Simulation summary

## N$_{3}$TaZr$_{2}$ in Immm, No. 71, constrained to the Zr$_{2}$VN$_{3}$ lattice
PBEsol results
minimum optical phonon frequency ω$_{min}$ at the Γ point (imaginary modes negative): 113.4 cm⁻¹

## Mn$_{2}$O$_{6}$Zr in P-31m, No. 162
r2SCAN results
remark: not the ground state
minimum optical phonon frequency ω$_{min}$ at the Γ point (imaginary modes negative): 197.7 cm⁻¹